cubic Ba2ZrSnO6 in Fm-3m
functional: r2SCAN+SOC
remark: doubtful: the cell and its end members may not have kept one structure
energy of mixing from BaZrO3 and BaSnO3 in the I4/mcm structure: -25.31 meV/atom